| Compound | Space group | Method | Remark | Magnetic moment per formula unit [μB] |
|---|---|---|---|---|
| Li3Ca2PN4 | No. 12 | HSEsol | - | 0.00 |
| Pd3Ni5 | Pm | PBEsol | another spin order may be lower | 4.35 |
| KIn3Br4 | No. 160 | r²SCAN+rVV10 | - | 0.00 |
| BaS·8H2O | No. 38 | r2SCAN | - | 0.00 |
| Be4Al3B4 | I4/mmm | r2SCAN | - | 0.00 |
| CrIr2MoO10 | No. 7 | r2SCAN | the magnetic order is undecided | 0.00 |
| TiV2Mn3 | No. 123 | PBEsol+SOC | doubtful | 0.76 |
| 1T'-tantalum(IV) telluride | No. 12 | r²SCAN+D4 | - | 0.00 |
| CaFeO(AsO4) | P212121 | r²SCAN+U | - | 0.00 |
| Sr3Y2P4 | No. 63 | r2SCAN | - | 0.00 |
| Nb6NiRh | No. 200 | r2SCAN | - | 0.00 |
| Cs2CoSiO4 | I-4 | PBE | - | 0.00 |
| Ca2Ru2O7 | No. 227 | r2SCAN | - | 0.00 |
| Sc7In3S12 | No. 12 | r²SCAN+rVV10 | - | 0.00 |
| LaNiO2(O2) | No. 2 | r²SCAN+U | - | 0.00 |
| La2Cr3O12 | No. 21 | r2SCAN | - | 0.00 |